r²SCAN+rVV10 and r²SCAN run on BaSb in P-6m2, #187 finished: effective e33 along the optimum direction = 0.08 C/m², maximum d33 over all directions = 3.5 pC/N, largest piezoelectric shear constant d = 7.1 pC/N, magnitude of the hydrostatic piezoelectric coefficient dh = 0.0 pC/N, largest longitudinal piezoelectric voltage constant = 40.3 mV m/N, maximum k_t² = 0.1 %
r²SCAN+U and HSE06 run on Y5Mo2O12 in Pmn2_1, #31 finished: effective e33 along the optimum direction = 0.23 C/m², maximum d33 over all directions = 1.2 pC/N, largest piezoelectric shear constant d = 2.8 pC/N, magnitude of the hydrostatic piezoelectric coefficient dh = 0.9 pC/N, largest longitudinal piezoelectric voltage constant = 7.4 mV m/N, maximum k_t² = 0.1 %
DFT-r2SCAN run on huntite-type NdGa3(BO3)4 finished: effective e33 along the optimum direction = 0.99 C/m², maximum d33 over all directions = 9.0 pC/N, largest piezoelectric shear constant d = 19.7 pC/N, magnitude of the hydrostatic piezoelectric coefficient dh = 0.0 pC/N, largest longitudinal piezoelectric voltage constant = 75.8 mV m/N, maximum k_t² = 2.8 %
r²SCAN+U+rVV10 and HSE06 run on C2H14Mn2N2O10P2 in P1, #1 finished: effective e33 along the optimum direction = 0.35 C/m², maximum d33 over all directions = 10.4 pC/N, largest piezoelectric shear constant d = 16.4 pC/N, magnitude of the hydrostatic piezoelectric coefficient dh = 6.0 pC/N, largest longitudinal piezoelectric voltage constant = 150 mV m/N, maximum k_t² = 3.4 %
DFT-r2SCAN run on B4C in Cm, #8 finished: effective e33 along the optimum direction = 0.31 C/m², maximum d33 over all directions = 0.9 pC/N, largest piezoelectric shear constant d = 1.8 pC/N, magnitude of the hydrostatic piezoelectric coefficient dh = 0.2 pC/N, largest longitudinal piezoelectric voltage constant = 12.3 mV m/N, maximum k_t² = 0.3 %
r²SCAN+U and HSE06 run on ZnCoCr4O8 in F-43m, #216 finished: effective e33 along the optimum direction = 0.03 C/m², maximum d33 over all directions = 0.1 pC/N, largest piezoelectric shear constant d = 0.2 pC/N, magnitude of the hydrostatic piezoelectric coefficient dh = 0.0 pC/N, largest longitudinal piezoelectric voltage constant = 1.7 mV m/N, maximum k_t² = 0.0 %
r²SCAN and HSE06 run on La3FeGaS7 in P6_3, #173 finished: effective e33 along the optimum direction = 1.71 C/m², maximum d33 over all directions = 54.8 pC/N, largest piezoelectric shear constant d = 58.0 pC/N, magnitude of the hydrostatic piezoelectric coefficient dh = 15.4 pC/N, largest longitudinal piezoelectric voltage constant = 189 mV m/N, maximum k_t² = 19.4 %
r²SCAN+U and HSE06 run on BaCrF5 in P212121 finished: effective e33 along the optimum direction = 0.07 C/m², maximum d33 over all directions = 1.2 pC/N, largest piezoelectric shear constant d = 4.0 pC/N, magnitude of the hydrostatic piezoelectric coefficient dh = 0.0 pC/N, largest longitudinal piezoelectric voltage constant = 16.6 mV m/N, maximum k_t² = 0.1 %